| formula | symmetry | method | remark | result |
|---|---|---|---|---|
| cubic perovskite KMgF₃ | - | DFT (r2SCAN) | - | conventional cell volume (Z = 1) 62.60 Å³ |
| ZrTiN | Pmmn | DFT (r2SCAN) | - | conventional cell volume 86.70 Å³; number of formula units Z 2; volume per atom 14.45 Å³ |
| hcp Al | P6₃/mmc | DFT-LDA | - | conventional cell volume (2 atoms) 32.07 Å³ |
| BaY₂In₂ | P4/mbm | DFT (r2SCAN) | - | conventional cell volume (Z = 2) 309.6 Å³ |
| CdZnTe2 | P4/mmm | DFT (PBE) | - | conventional cell volume 107.3 Å³; number of formula units Z 1 |
| Cu₃Si | P6₃/mmc | DFT (r2SCAN) | - | conventional cell volume 93.14 Å³; number of formula units Z 2 |
| Al₄NbRu₅ | P4/m | DFT (PBEsol) | - | conventional cell volume (Z = 1) 136.6 Å³; volume per atom 13.66 Å³ |
| Cs2GeBr5I | I4mm | PET-OMat-S (machine-learned potential) | - | conventional cell volume 714.6 Å³; number of atoms in the cell 18; volume per atom 39.70 Å³ |
| BaPtNiAs₂ | I4̄m2 | hybrid DFT (HSE06) | - | conventional cell volume (Z = 2) 213.5 Å³ |
| EuHgSnS₄ | Pnn2 | PBE+U | - | conventional cell volume 374.5 Å³; number of atoms in the cell 14 |
| Hf₂TiCoV₄Ge₄ | Amm2 | PET-OMat-S (machine-learned potential) | - | conventional cell volume 376.2 Å³; number of atoms in the cell 24; volume per atom 15.67 Å³ |
| LuMnSi | Pnma | DFT (r2SCAN) | - | conventional cell volume (Z = 4) 214.2 Å³ |
| Ca₂C₃ | Pnnm | vdW-DF3-opt1 | - | conventional cell volume (Z = 2) 165.8 Å³ |
| Hf₂NbNi₆Ga₃ | Immm | SevenNet-l3i5 (machine-learned potential) | - | conventional cell volume (Z = 2) 332.9 Å³ |
| In₂VAsSe₆ | P2₁/m | r2SCAN+rVV10 | - | conventional cell volume (Z = 2) 472.2 Å³ |
| Zn₃Al | Cmmm | r2SCAN+SOC | - | conventional cell volume (Z = 2) 118.8 Å³; volume per atom 14.85 Å³ |
| MgCdSSe | R3m | PET-MAD-S 1.6 (machine-learned potential) | - | conventional cell volume (hexagonal axes) 243.9 Å³; number of formula units Z 3 |
| Pd₆Mg₂B | Fm3̄m | DFT (r2SCAN) | - | conventional cell volume (Z = 4) 523.6 Å³ |
| Cu₂InGaO₄ | R3̄m | r2SCAN+D3(BJ)-ATM | - | conventional cell volume (hexagonal axes) 584.5 Å³; number of atoms in the cell 48; volume per atom 12.18 Å³ |
| CuNi | Pmma | hybrid DFT (HSE06) | doubtful: a missing or small moment may come from starting with too little spin, or none | conventional cell volume 44.60 Å³; number of atoms in the cell 4 |
| B₅N₄P | I4̄ | DFT (r2SCAN) | - | conventional cell volume (20 atoms) 139.7 Å³ |
| Ba₂CuWO₆ | I4/mmm | DFT (r2SCAN) | - | conventional cell volume (20 atoms) 270.9 Å³ |
| LiAlTe₂ | P3m1 | DFT (r2SCAN) | - | conventional cell volume (4 atoms) 120.2 Å³; volume per atom 30.04 Å³ |
| EuHfSbO₆ | P312 | DFT (r2SCAN) | - | conventional cell volume 122.7 Å³; number of formula units Z 1 |
| VMo | Pm-3m | DFT (PBEsol) | - | conventional cell volume 27.99 Å³; number of atoms in the cell 2 |
| LiIn₂S₄ | Fd3̄m | DFT (r2SCAN) | - | conventional cell volume 1230 Å³; number of formula units Z 8 |
| HfTi₃ | P6₃/mmc | DFT (r2SCAN) | - | conventional cell volume 148.7 Å³; number of formula units Z 2 |
| Sr₉Ni₇O₂₁ | R3̄c | r2SCAN+U | - | conventional cell volume (hexagonal axes) 2784 Å³; number of atoms in the cell 222 |
| hexagonal VSi₂ | - | r2SCAN0 | - | conventional cell volume 109.8 Å³; number of formula units Z 3 |
| hexagonal Y₂O₃ | P3̄m1 | DFT-LDA | - | conventional cell volume (Z = 1) 64.39 Å³ |
| Mg₆SnSb | Amm2 | PET-OMat-S (machine-learned potential) | - | conventional cell volume (16 atoms) 377.5 Å³; volume per atom 23.59 Å³ |
| Ca₂ZrTiO₆ | P4/mmm | SevenNet-0 (machine-learned potential) | - | conventional cell volume 131.8 Å³; number of atoms in the cell 10 |